| compound | symmetry | method | arithmetic mean of the Voigt and Reuss shear moduli [GPa] | Young's modulus (Voigt–Reuss–Hill average) [GPa] | Poisson's ratio from the Hill-averaged bulk and shear moduli | estimated Vickers hardness (empirical correlation) [GPa] | longitudinal sound velocity v_l (polycrystalline) [km s⁻¹] | polycrystalline transverse sound velocity [km s⁻¹] |
|---|---|---|---|---|---|---|---|---|
| SnSi₄C | No. 44 | PET-MAD-S 1.6 (machine-learned potential) | 58.12 | 146.1 | 0.257 | 8.776 | 6.969 | 3.984 |